{"compound": "indium aluminum arsenide In₃Al₂As₅", "space_group": "R3m, rhombohedral", "method": "r²SCAN", "cell volume per atom [Å³/atom]": 26}